Ba2CaTeO6 [Fm-3m, No. 225], K atom occupying a Ba lattice site (K_Ba) by r2SCAN with HSE06 band edges (remark: further charges may be stable) → emission width at 300 K (electron capture at charge 0) 0.71 eV
Ba3Cu3Sc4O12 [I4/mcm, No. 140] by r2SCAN meta-GGA → volume 13.5 Å³/atom
ZrTiPdAg [P4mm] by r2SCAN meta-GGA → volume 17.8 Å³/atom
Pb5S3Se2 [R-3m], -1.5% uniaxial strain along [0001] by DFT-LDA → volume 26.0 Å³/atom
PbSnTe2 [P4/mmm, No. 123], (001) face, PbTe-terminated, with SnTe beneath, from the bulk band edges by HSE06 hybrid DFT → surface electron affinity 3.40 eV
C17H10BrNO3 [P-1, No. 2] by r2SCAN+rVV10 → electrons per atom (filled shells, C 2p) 2.7, band centre from the valence band top (filled shells, C 2p) -5.32 eV, electrons per atom (filled shells, H 1s) 0.7, band centre from the valence band top (filled shells, H 1s) -6.06 eV, electrons per atom (filled shells, O 2p) 4.4, band centre from the valence band top (filled shells, O 2p) -4.81 eV
NiAs-type CoSe [P63/mmc, No. 194] by r2SCAN meta-GGA → rms displacement along one axis at 298 K (Co) 0.090 Å, rms displacement along one axis at 298 K (Se) 0.087 Å
FrRbNaSb [P-3m1, No. 164] by HSE06 hybrid DFT → calculated band gap 0.70 eV
Ba3AlSb2O9 [P-3m1], C substituting for O (next to 2 Sb), 1 in 18 by DFT (PBEsol) → density of states within about 0.4 eV of the Fermi level 0.133 states/eV per atom
CuNbO3 [C2/m, No. 12], Cl atom occupying an O lattice site (Cl_O), 4i Wyckoff site with reduced coordinates (0.32, 0, 0.98) by r2SCAN with HSE06 band edges (remark: further charges may be stable) → transition level above valence band (+1/0) 1.75 eV, transition level below conduction band (+1/0) 0.45 eV
MgFeTeO6 [P312, No. 149] by r2SCAN+U → field gradient Vzz (Mg) 0.90 ×10²¹ V/m², field gradient's asymmetry (Mg) 0.19, quadrupole coupling size (Mg) 4.34 MHz, highest NQR line (Mg) 1.29 MHz, field gradient Vzz (Fe) -2.22 ×10²¹ V/m², field gradient's asymmetry (Fe) 0.95
KY2NbO6 [C2/m, No. 12] by DFT (PBEsol) → lowest optical phonon at the zone centre (negative if imaginary) 97.87 cm⁻¹, mean electronic relative permittivity 4.149, long-wavelength refractive index (mean over directions) 2.037
AcRhSiN [P4/nmm, No. 129] by r2SCAN meta-GGA → resistivity times mean free path along worst axis 21.4 ×10⁻¹⁶ Ω m²
PrCuGa3 [I4mm, No. 107] by r2SCAN meta-GGA → mean Bader charge (Pr) 1.47 e, mean Bader charge (Cu) -0.60 e, mean Bader charge (Ga) -0.29 e
La2Ni3Ge5 [Ibam, No. 72] by r2SCAN meta-GGA → plasma frequency 3.18 eV, rms Fermi velocity 4.47 ×10⁵ m/s, resistivity times mean free path 23.4 ×10⁻¹⁶ Ω m², lowest plasma frequency 2.33 eV, highest plasma frequency 3.75 eV, resistivity times mean free path along best axis 17.2 ×10⁻¹⁶ Ω m²
CdZn2HgSeTe3 [Cm], +2% biaxial strain in the (001) plane, other dimensions held by PET-OMAD-S+D3(BJ) (machine-learned potential) → lowest optical phonon at the zone centre (negative if imaginary) 23.20 cm⁻¹
La2Au6Si [P-3m1] by DFT (PBEsol) → formation energy -0.61 eV/atom
YbPd2SiP [I4mm, No. 107] by r2SCAN meta-GGA → width of hyperbolic range 0.00 eV, mean interband ε2 from 800 to 2500 nm 29
KOH·4H2O [P21/c, No. 14], (11-1) face, O-terminated, with KH3 beneath by r2SCAN+rVV10 → surface energy 0.29 J/m2
BaCa2Ge2 [P21/m, No. 11] by r2SCAN meta-GGA → electrons per atom (filled shells, Ba 5p) 6.0, band centre from the Fermi level (filled shells, Ba 5p) -13.90 eV, electrons per atom (filled shells, Ge 4s) 1.7, band centre from the Fermi level (filled shells, Ge 4s) -7.52 eV, electrons per atom (filled shells, Ge 4p) 4.0, band centre from the Fermi level (filled shells, Ge 4p) -1.26 eV
Ba2V3O9 [P21, No. 4], -0.5% equibiaxial strain in (001) by r2SCAN meta-GGA → longest distance from Ba to its first shell of neighbours 3.195 Å, strain normal to the (001) plane 0.307 %
SrCaAuBi [F-43m, No. 216] by r2SCAN and r2SCAN+rVV10 → electronic permittivity 27.6, ionic permittivity 12.5, refractive index 5.26, birefringence 0.000, reflectance below the gap 0.463, electronic polarisability 24.7 Å³ per formula unit
CsKMgCl4 [P21/m] by r2SCAN+rVV10 shifted to the HSE06 gap → onset of direct absorption at 1 per μm 6.72 eV, calculated onset above band gap 0.33 eV, onset of direct absorption at 10 per μm 7.51 eV, direct absorption at 589 nm 0.00 per μm, efficiency of an ideal solar cell 0.5 μm thick by direct absorption 0.0 %
In34.7Zn6.6O58.7 glass by r2SCAN+rVV10 (remark: a learned potential made the glass) → harmonic heat capacity (500 K) 0.426 J/(g K), harmonic heat capacity (600 K) 0.437 J/(g K)